First-principles data

Compound & Space group & Functional & Remark & Magnetic moment [μB/formula unit] \\
\hline
Ti2O3 & #12 & r²SCAN+U & - & 0.00 \\
SrMn2F6 & C2/m & GGA-PBEsol & not the ground state & 10.00 \\